First-principles data

compound	space group	functional	result
Sc$_2$SeZr	Cmcm	r2SCAN meta-GGA	E$_{hull}$ 67 meV/atom; crystal binding energy relative to isolated atoms 4.92 eV/atom; N(E$_F$) 0.80 per eV per atom; unrenormalized Sommerfeld coefficient γ$_0$ 7.48 mJ/(mol K²); crystallographic density D$_x$ 5.20 g/cm3
Al$_2$Fe$_2$Ir$_2$TaTi	P-4m2	r2SCAN meta-GGA	E$_{hull}$ 5 meV/atom; crystal binding energy relative to isolated atoms 6.12 eV/atom; N(E$_F$) 0.25 per eV per atom; unrenormalized Sommerfeld coefficient γ$_0$ 4.80 mJ/(mol K²); crystallographic density D$_x$ 11.74 g/cm3; DFT+SOC formation energy -0.690 eV/atom
Cu7Zn4Ga	P-1	r2SCAN meta-GGA	E$_{hull}$ 18 meV/atom; crystal binding energy relative to isolated atoms 3.09 eV/atom; N(E$_F$) 0.26 per eV per atom; unrenormalized Sommerfeld coefficient γ$_0$ 7.4 mJ/(mol K²); crystallographic density D$_x$ 8.69 g/cm3
Ba$_2$O$_6$ScTc	C2/m	r2SCAN meta-GGA	E$_{hull}$ 20 meV/atom; crystal binding energy relative to isolated atoms 6.00 eV/atom; N(E$_F$) 0.17 per eV per atom; unrenormalized Sommerfeld coefficient γ$_0$ 4.1 mJ/(mol K²); crystallographic density D$_x$ 5.96 g/cm3